First-principles data

With MACE-MPA-0 (machine-learned potential), we obtain for Pd3Ni5 (#10) a cell volume (Z = 1) of 101.7 Å³.